Calculated properties

Task: estimate the PBEsol result for TiNi7 [P-6m2] (with the lattice vectors of VNi7).
Answer: magnetic moment 0.15 μB per atom